First-principles data

## In4AlAs3Sb2 (space group Imm2)
HSE06 results
calculated electronic band gap: 0.43 eV

## Ra2Sn (space group Pnma)
HSE06 results
calculated electronic band gap: 0.24 eV

## Sn3PtS2Se6 (space group P2/m)
r²SCANh results
calculated electronic band gap: 1.25 eV

## rhombohedral Tl3AsSe3 (space group R3m)
HSE06@PBE results
calculated electronic band gap: 0.74 eV
expt.: band gap 1.3 eV